First-principles data

At the MACE-MPA-0 (machine-learned potential) level, cubic FeCoPt6 (Fm-3m) shows a bulk modulus of 249 GPa. According to r²SCAN, monoclinic Pd8Pt2Te (C2/m) has a bulk modulus of 186 GPa. According to EAM (force field), tetragonal Ta2Pd (P4/nmm) has a bulk modulus of 176 GPa. According to r2SCAN+rVV10, monoclinic Ba3Au2As4 (C2/m) has a bulk modulus of 52 GPa. At the r²SCAN level, orthorhombic CrRu3Al2 (Cmmm) shows a bulk modulus of 229 GPa. At the r2SCAN+U level, orthorhombic Y2CrO5 (Pnma) shows a bulk modulus of 144 GPa. At the MACE-MPA-0 (machine-learned potential) level, V2ZrN (Cmmm) (remark: doubtful: the cell is unstable against strain in DFT) shows a bulk modulus of 147 GPa. At the r²SCAN level, orthorhombic ZrNb3 (Immm) shows a bulk modulus of 144 GPa. According to MACE-MPA-0 (machine-learned potential), tetragonal Ti5Cu3 (P4/mmm) has a bulk modulus of 134 GPa. At the r2SCAN+rVV10 level, Pb2Ti3O8 (C2/m) shows a bulk modulus of 95 GPa. According to r²SCAN, tetragonal Zr2Pt9Zn (P4/mmm) has a bulk modulus of 237 GPa. According to r²SCAN, Ta2Cr3B4 (P21/c) has a bulk modulus of 308 GPa. At the GGA-PBEsol level, orthorhombic Hf3AlO (Cmcm) shows a bulk modulus of 158 GPa. According to r²SCAN, triclinic Ge7Si25 (P1) has a bulk modulus of 92 GPa. According to r2SCAN+rVV10, monoclinic MnTa2Se6 (C2/m) has a bulk modulus of 37 GPa. At the r²SCAN level, hexagonal Sc6GeTe5 (P-62m) shows a bulk modulus of 67 GPa. According to SevenNet-l3i5 (machine-learned potential), monoclinic ordered Ta0.5Nb1.5CoNi (Cm) (2 + 2 superlattice) has a bulk modulus of 228 GPa. At the r²SCAN level, tetragonal SrMgCdSi2 (P4_2/mmc) shows a bulk modulus of 59 GPa. At the PET-MAD-S 1.6 (machine-learned potential) level, rhombohedral ordered SnS0.375Se0.5Te0.125 (R3m) shows a bulk modulus of 29 GPa. At the r²SCAN level, tetragonal YRu2RhC (P4/mmm) shows a bulk modulus of 226 GPa. At the r2SCAN+rVV10 level, TiTa3S6 (P6322) shows a bulk modulus of 106 GPa. According to PET-OMat-S (machine-learned potential), hexagonal Nb4InGeN2 (P-6m2) has a bulk modulus of 160 GPa. At the r²SCAN level, Ca2IrAgN (P4/mmm) shows a bulk modulus of 87 GPa. At the r²SCAN level, YFeCo2 (R-3m) shows a bulk modulus of 127 GPa.